Task: estimate the GGA-PBEsol result for Ba3LaO4 in I4/mmm.
Answer: unit cell volume 310.7 Å³ and number of formula units Z 2

Task: estimate the r²SCAN result for tetragonal intermetallic ZrTiRu in P4/nmm.
Answer: unit cell volume (6 atoms) 102.8 Å³ and volume per atom 17.14 Å³

Task: estimate the r2SCAN+U+rVV10 result for triclinic C20H28CoNa2O26 in P-1.
Answer: unit cell volume (Z = 1) 708.4 Å³ and volume per atom 9.200 Å³

Task: estimate the r²SCAN result for trigonal RbHf2Zr3N6 (rubidium hafnium zirconium nitride) in P-3m1.
Answer: unit cell volume 158.9 Å³, number of atoms in the cell 12 and volume per atom 13.24 Å³

Task: estimate the SevenNet-0 (machine-learned potential) result for cubic Ba4C3F in Pm-3m.
Answer: unit cell volume (Z = 1) 207.5 Å³

Task: estimate the r²SCAN result for tellurium-I (remark: doubtful: it relaxed to a cell whose proportions differ from the given one's by over 8%).
Answer: unit cell volume 109.3 Å³, number of atoms in the cell 3 and volume per atom 36.42 Å³

Q: What does HSEsol give for tetragonal Na2GaAlTe4 (sodium gallium aluminum telluride) in I-42m?
A: The unit cell volume is 447.5 Å³ and the number of atoms in the cell is 16.

Task: estimate the r²SCAN result for cubic Co2BeSi (cobalt beryllium silicide) in Fm-3m.
Answer: unit cell volume 150.2 Å³ and number of atoms in the cell 16

Task: estimate the GGA-PBEsol result for ThSbTe in P4/nmm.
Answer: unit cell volume 173.2 Å³ and number of formula units Z 2

Q: What does PBE+D3(BJ) give for TaMo3S5Te3 in Pm?
A: The unit cell volume (Z = 1) is 240.3 Å³ and the volume per atom is 20.02 Å³.

Q: What does LDA give for BiSbSTe2 in R3m?
A: The unit cell volume (hexagonal axes) is 434.8 Å³ and the number of formula units Z is 3.

Q: What does optPBE-vdW give for B2NP in Pmn21?
A: The unit cell volume (Z = 2) is 70.53 Å³.

Q: What does HSE06 give for tetragonal intermetallic Mg3Sc2Os in P4/mmm?
A: The unit cell volume (6 atoms) is 127.8 Å³ and the volume per atom is 21.29 Å³.

Q: What does r²SCAN give for rhombohedral rubidium hydrogen sulfide in R3m?
A: The unit cell volume (hexagonal axes) is 238.8 Å³ and the number of atoms in the cell is 9.

Task: estimate the r²SCAN result for orthorhombic TlAgSe (thallium silver selenide) in Pnma.
Answer: unit cell volume 297.1 Å³ and number of atoms in the cell 12

Q: What does r²SCAN give for sulvanite-type copper vanadium selenide?
A: The unit cell volume is 174.1 Å³ and the number of formula units Z is 1.

Q: What does WC give for hexagonal LiNbTe2 (lithium niobium telluride) in P63/mmc?
A: The unit cell volume is 181.4 Å³ and the number of atoms in the cell is 8.

Task: estimate the GAM result for tetragonal intermetallic RuCuGa2 in P4/mmm.
Answer: unit cell volume 54.98 Å³, number of atoms in the cell 4 and volume per atom 13.75 Å³

Task: estimate the rev-vdW-DF2 result for trigonal InAl2N3 (indium aluminum nitride) in P-3m1.
Answer: unit cell volume (6 atoms) 58.97 Å³ and volume per atom 9.828 Å³

Q: What does LDA give for monoclinic CdSnI2Br2 in C2/m?
A: The unit cell volume is 401.6 Å³ and the number of atoms in the cell is 12.

Task: estimate the GGA-PBEsol result for Ni2P in Fm-3m.
Answer: unit cell volume (Z = 4) 139.6 Å³ and volume per atom 11.63 Å³

Q: What does GGA-PBEsol give for orthorhombic tellurium dioxide in Fdd2 (remark: doubtful: it relaxed to a cell whose proportions differ from the given one's by over 8%)?
A: The unit cell volume is 371.0 Å³ and the number of atoms in the cell is 24.

Task: estimate the r2SCAN+rVV10 result for monoclinic ScSb2S4Br in C2/m.
Answer: unit cell volume (32 atoms) 792.3 Å³

Task: estimate the r²SCAN result for tetragonal InAlP2 (indium aluminum phosphide) in P-4m2.
Answer: unit cell volume 91.62 Å³ and number of atoms in the cell 4

Task: estimate the PW91 result for orthorhombic tridymite (silicon dioxide) in C2221.
Answer: unit cell volume 374.8 Å³ and number of atoms in the cell 24

Task: estimate the r2SCAN+SOC result for tetragonal intermetallic HfZn8 in I4/mmm.
Answer: unit cell volume (Z = 2) 269.0 Å³ and volume per atom 14.95 Å³

Task: estimate the GGA-PBEsol result for Mo5W4 in P-3m1.
Answer: unit cell volume (9 atoms) 139.3 Å³ and volume per atom 15.47 Å³

Task: estimate the r²SCAN result for tetragonal intermetallic TiPt8 in I4/mmm.
Answer: unit cell volume 273.6 Å³ and number of atoms in the cell 18

Task: estimate the HISS result for orthorhombic Bi2Te2Se in Immm.
Answer: unit cell volume (Z = 2) 341.3 Å³ and volume per atom 34.13 Å³

Q: What does r²SCAN give for Zr3CuO in Cmcm?
A: The unit cell volume (20 atoms) is 328.6 Å³ and the volume per atom is 16.43 Å³.

Task: estimate the r²SCAN result for Al4NAs3 in Amm2.
Answer: unit cell volume 306.5 Å³ and number of atoms in the cell 16

Q: What does HISS give for W3Ta8Mo in Immm?
A: The unit cell volume is 411.2 Å³ and the number of formula units Z is 2.